DFT results

| compound | space group | functional | unit cell volume [Å³] | number of formula units Z |
|---|---|---|---|---|
| trigonal AgGaS<sub>2</sub> (silver thiogallate) | P3m1, #156 | PBEsol | 73.42 | 1 |